PtMg2Ac (Cmcm, #63); r2SCAN meta-GGA; electronic density of states at the Fermi level N(E_F): 0.47 per eV per atom
Bi2Ca3Sb (P63/mcm, #193); r2SCAN+rVV10; electronic density of states at the Fermi level N(E_F): 0.27 per eV per atom
IrPbTlO4 (Imma, #74); r2SCAN meta-GGA; electronic density of states at the Fermi level N(E_F): 0.11 per eV per atom
Sn6PtSb (C2/m, #12); r2SCAN meta-GGA; electronic density of states at the Fermi level N(E_F): 0.39 per eV per atom
Sn3InBa4 (Pmm2, #25); r2SCAN meta-GGA; electronic density of states at the Fermi level N(E_F): 0.41 per eV per atom
PbPd6Th (P4/mmm, #123); r2SCAN meta-GGA; electronic density of states at the Fermi level N(E_F): 0.19 per eV per atom
CoTh2C (Cmcm, #63); r2SCAN meta-GGA; electronic density of states at the Fermi level N(E_F): 0.58 per eV per atom
AgSr2As (Amm2, #38); r2SCAN+rVV10; electronic density of states at the Fermi level N(E_F): 0.080 per eV per atom